Er2Rh9B6 (erbium rhodium boride) (No. 191) by r2SCAN → volume of the unit cell 227.1 Å³, number of atoms in the cell 17, volume per atom 13.36 Å³
XeO2F2 (No. 42) by r²SCAN+D4 → volume of the unit cell 322.2 Å³, number of atoms in the cell 20
Cd2SnS2Se (No. 156) by HSE06 → unit cell volume (6 atoms) 135.6 Å³
KGeSb (No. 186) by r²SCAN+rVV10 → unit cell volume 189.0 Å³, number of formula units Z 2
Ni5GaP (nickel gallium phosphide) (No. 123) by PBEsol → cell volume V 78.18 Å³, number of atoms in the cell 7, volume per atom 11.17 Å³
Sr3P4 (strontium phosphide) (No. 43) by r²SCAN+rVV10 → cell volume V (56 atoms) 1441 Å³, volume per atom 25.74 Å³
Y4NO3 (No. 221) by HSE12s+SOC → volume of the unit cell 109.8 Å³, number of formula units Z 1, volume per atom 13.72 Å³
MgAl2O4 (I41/amd) by r2SCAN → cell volume 777.8 Å³, number of atoms in the cell 84
rock-salt CdS by SevenNet-l3i5+D3(BJ) (machine-learned potential) → unit cell volume 160.2 Å³, number of formula units Z 4, volume per atom 20.03 Å³
Ta-Mo-Co compound Ta6Mo5Co (No. 71) by EAM (force field) → cell volume (Z = 2) 395.2 Å³
LiTa2O5(OH) (No. 1) by r²SCAN+rVV10 → unit cell volume 105.1 Å³, number of formula units Z 1
Ta5B6 (tantalum boride) (No. 65) by r2SCAN → conventional cell volume 233.9 Å³, number of atoms in the cell 22, volume per atom 10.63 Å³